| formula | space group | system | theory | remark | result |
|---|---|---|---|---|---|
| Hf-Ga-Al compound Hf2Ga3Al | Cmmm | - | r2SCAN meta-GGA | - | incompressibility 116 GPa |
| Ag2CrF6 | P-1 | - | r2SCAN+U | - | volume magnetization μ0M 0.19 T; electron spin polarisation at εF 100 % |
| Mg2Pd3 | P4/mmm | - | r2SCAN meta-GGA | - | formation energy -0.59 eV per atom |
| Nb3Ru5B2 (niobium ruthenium boride) | P4/mbm | - | r2SCAN with spin–orbit coupling | The undoped crystal's own electrons and holes change the coefficient by 10 μV/K or more up to 10²¹ per cm³ at 300 K, up to 10²¹ at 600 K and up to 10²¹ at 900 K, and the second set's often at heavier doping and lower temperature too. Those values hang on the overlap, and on giving electrons and holes the same relaxation time. r2SCAN can close a real gap | undoped conductivity σ along lattice vector a divided by scattering time τ at 300 K 31 ×10¹⁸ per Ω m s; undoped conductivity σ along lattice vector a divided by scattering time τ at 600 K 30 ×10¹⁸ per Ω m s; undoped conductivity σ along lattice vector a divided by scattering time τ at 900 K 30 ×10¹⁸ per Ω m s; σcc/τ at zero doping and T = 300 K 390 ×10¹⁸ per Ω m s; σcc/τ at zero doping and T = 600 K 390 ×10¹⁸ per Ω m s; σcc/τ at zero doping and T = 900 K 390 ×10¹⁸ per Ω m s |
| Hf-Pd-Al compound HfPdAl | P-62c | - | r2SCAN meta-GGA | - | 5d orbital population per Hf atom (occupied states) 2.9; Hf 5d-band center vs. EF (occupied states) -2.52 eV; 4d orbital population per Pd atom (occupied states) 9.2; Pd 4d-band center vs. EF (occupied states) -4.25 eV; 3p orbital population per Al atom (occupied states) 2.4; Al 3p-band center vs. EF (occupied states) -2.99 eV |
| Mg-Au compound Mg3Au4 | I4/mmm | - | r2SCAN meta-GGA | - | real part of the dielectric function at 633 nm -21; ε″(633 nm) 12 |
| Pd3Sn(100) contact on AgIn5Se8(001) | - | - | r2SCAN+rVV10 with HSE06 band edges | this method failed a lab check: a barrier's change between two metals on one substrate | n-type SBH 0.450 eV; p-type SBH 0.731 eV |
| CaZn4Ge2 (calcium zinc germanide) | P2/m | - | r2SCAN meta-GGA | - | ωp 5.59 eV; rms electron group velocity at EF 10.5 ×10⁵ m/s; electrical resistivity times electron MFP 17.4 ×10⁻¹⁶ Ω m²; smallest principal plasma frequency 5.46 eV; ħω_p (max) 5.82 eV; ρ × λ (best axis) 16.9 ×10⁻¹⁶ Ω m² |
| Ba2OTe(001) with a RbCl(110) overlayer, fit 2 | - | - | r2SCAN+rVV10 | - | W_sep 0.306 J/m^2; d_min (film–substrate) 3.24 Å; interface dipole barrier -0.339 eV |
| CdZn4Se5 | R3m | at 300 K | r2SCAN meta-GGA | - | lattice thermal conductivity 7.3 W/m-K; isotopically pure lattice thermal conductivity 7.6 W/m-K; lattice thermal conductivity at a grain size of 100 nm 4.0 W/m-K; phonon thermal diffusivity 4.4 mm²/s; CV per unit volume 1.65 MJ/(m³ K); anharmonic phonon line width in % of frequency (heat-capacity-weighted average) 1.4 |
| MnFe6P4 (manganese iron phosphide) | P-6m2 | - | r2SCAN meta-GGA | - | volume-specific absorption cross-section σ_abs/V of a small sphere in H₂O (400–700 nm) 15 μm²/μm³; volume-specific absorption cross-section σ_abs/V of a small sphere in H₂O (700–1350 nm) 4.6 μm²/μm³ |
| C15H14FNO4 | Pc | - | r2SCAN+rVV10 | - | ⟨q_Bader⟩(C) 0.38 e; ⟨q_Bader⟩(H) 0.07 e; ⟨q_Bader⟩(O) -1.20 e; ⟨q_Bader⟩(N) -1.29 e; ⟨q_Bader⟩(F) -0.69 e |
| Y-Sc-Au-Ga compound YScAu2Ga2 | P-3m1 | - | MGGAC | - | electronic density of states near the Fermi level (within about 0.2 eV) 0.362 states/eV per atom |
| Ba-Sn-Bi compound Ba2Sn3Bi2 | C2/m | - | r2SCAN+rVV10 | - | optical reflectivity R at 450 nm 57 %; optical reflectivity R at 550 nm 56 %; optical reflectivity R at 633 nm 58 %; optical reflectivity R at 650 nm 58 % |
| Sc3RuAl3Ge2 (scandium ruthenium aluminum germanide) | P-62m | - | r2SCAN meta-GGA | - | ⟨q_Bader⟩(Sc) 1.54 e; ⟨q_Bader⟩(Ru) -4.07 e; ⟨q_Bader⟩(Al) 1.41 e; ⟨q_Bader⟩(Ge) -2.39 e |
| C8H8Br2 | P21/c | - | r2SCAN+rVV10 | - | incompressibility 12 GPa |
| Ba3O2(PO4) | Cm | - | r2SCAN meta-GGA | - | E above hull 115 meV per atom; cohesive energy Ec 5.45 eV per atom; mass per unit volume 4.68 g/cm3 |
| Ba-Zn compound Ba5Zn2 | C2/c | - | r2SCAN+rVV10 | - | atomic volume 46.0 Å³/atom |
| sulvanite-type Cu3VTe4 | P-43m | Mg-on-Cu substitution (Mg(Cu)), growth conditions most conducive to defect formation | r2SCAN+rVV10 with HSE06 band edges | further charges may be stable | defect formation energy ΔHD,q (q = +1, EF = EV) 0.77 eV; defect formation energy ΔHD,q (q = 0, EF = EV) 1.20 eV |
| ZrNi5Si2 | Immm | - | r2SCAN meta-GGA | - | shear modulus μ 78.2 GPa; elastic modulus (E) 207 GPa; Poisson ratio (ν) 0.32; mass per unit volume 7.35 g/cm3; bulk modulus 195 GPa; universal anisotropy index A^U 0.65 |
| Ba2YNbO6 (barium yttrium niobium oxide) | C2/m | - | r2SCAN meta-GGA | - | 5p orbital population per Ba atom (occupied states) 5.9; VBM-referenced center of mass of the occupied Ba 5p partial DOS -10.62 eV; 4d orbital population per Y atom (occupied states) 1.3; VBM-referenced center of mass of the occupied Y 4d partial DOS -2.27 eV; 4d orbital population per Nb atom (occupied states) 2.6; VBM-referenced center of mass of the occupied Nb 4d partial DOS -3.12 eV |
| Mg-Cr-Pt compound Mg2CrPt9 | P4/mmm | - | r2SCAN meta-GGA | - | ⟨q_Bader⟩(Mg) 1.66 e; ⟨q_Bader⟩(Cr) 1.21 e; ⟨q_Bader⟩(Pt) -0.50 e |
| Hg0.5Cd0.5Te/CdTe on CdTe(001) | - | - | HSE06 with spin–orbit coupling | - | conduction band offset ΔEc (positive if lower in Hg0.5Cd0.5Te) 0.591 eV; valence band offset ΔEv (positive if lower in CdTe) 0.250 eV; theoretical bandgap of Hg0.5Cd0.5Te 0.425 eV; theoretical bandgap of CdTe 1.266 eV |
| PaPdP2 (protactinium palladium phosphide) | I4/mmm | - | r2SCAN meta-GGA | - | optical reflectivity R at 450 nm 51 %; optical reflectivity R at 550 nm 50 %; optical reflectivity R at 633 nm 55 %; optical reflectivity R at 650 nm 55 % |